B1 yttrium antimonide
functional: PBE0
elastic constant C33: 154 GPa
elastic constant C44: 29.7 GPa
elastic constant C66: 29.7 GPa

ordered Cd<sub>0.25</sub>Zn<sub>0.75</sub>Se (Amm2), F<sub>Se</sub> center, Wyckoff position 2b at (0.5, 0, 0.86)
functional: r²SCAN+rVV10 with HSE06 band edges
zero phonon line (hole capture at charge -1): 1.44 eV
relaxation energy (hole capture at charge -1): 0.47 eV
mean phonon energy (hole capture at charge -1): 20 meV
lower bound on the Huang Rhys factor (hole capture at charge -1): 23.7
classical barrier to nonradiative capture (hole capture at charge -1): 0.50 eV
emission peak if radiative (hole capture at charge -1): 0.97 eV